Simulation summary

crystal & symmetry & functional & result \\
\hline
Pt$_{3}$Co$_{13}$ & P$\bar{6}$m2 & r2SCAN meta-GGA & S$_{vib}$ at 50 K 42 J/(mol K); S$_{vib}$ at 100 K 157 J/(mol K); S$_{vib}$ at 200 K 366 J/(mol K); S$_{vib}$ at 298 K 510 J/(mol K); S$_{vib}$ at 600 K 779 J/(mol K); S$_{vib}$ at 1000 K 981 J/(mol K) \\
LiPaAsO & P4/nmm & r2SCAN meta-GGA & formation energy relative to the convex hull 0.0 meV per atom; cohesive energy 5.50 eV atom⁻¹; Fermi-level density of states 0.30 per eV per atom; γ$_{band}$ 2.84 mJ/(mol K²); mass density 8.18 g/cm3; ΔH$_{f}$ (incl. SOC) -2.096 eV atom⁻¹ \\
Nb$_{2}$TiWO$_{8}$ & Cm & PBEsol+DMFT & electronic specific heat coefficient 8.53 mJ/(mol K²) \\
Fe$_{5}$Si & P4/mmm & r2SCAN meta-GGA & formation energy relative to the convex hull 55 meV per atom; cohesive energy 4.77 eV atom⁻¹; Fermi-level density of states 0.48 per eV per atom; γ$_{band}$ 6.78 mJ/(mol K²); mass density 7.37 g/cm3 \\